Calculated properties

PET-OMAD-S (machine-learned potential) predicts that LaScO3 in P-6m2 has a minimum optical phonon frequency ω_min at the Γ point (imaginary modes negative) of 127.9 cm^-1, an isotropic average of the lattice thermal conductivity tensor at 300 K of 10.72 W/m·K, a 300 K lattice thermal conductivity (LTC) transverse to the c axis of 7.882 W/m·K, a lattice thermal conductivity in the c direction at 300 K of 16.39 W/m·K and an average lattice thermal conductivity of the isotopically pure crystal at 300 K of 10.72 W/m·K.
MACE-MPA-0 (machine-learned potential) gives rocksalt TiC (shear strain of +3.38% between the [110] and [001] directions) a minimum optical phonon frequency ω_min at the Γ point (imaginary modes negative) of 458.1 cm^-1.
PBEsol predicts that AlPO4 in I-4 (at 4 GPa) has a minimum optical phonon frequency ω_min at the Γ point (imaginary modes negative) of 166.3 cm^-1, an isotropic average of the lattice thermal conductivity tensor at 300 K of 9.085 W/m·K, a 300 K lattice thermal conductivity (LTC) transverse to the c axis of 9.593 W/m·K, a lattice thermal conductivity in the c direction at 300 K of 8.070 W/m·K and an average lattice thermal conductivity of the isotopically pure crystal at 300 K of 9.089 W/m·K.
SevenNet-0 (machine-learned potential) gives low cristobalite (SiO2) (uniaxial strain ∥ [001]: -1.5%) a minimum optical phonon frequency ω_min at the Γ point (imaginary modes negative) of 40.15 cm^-1.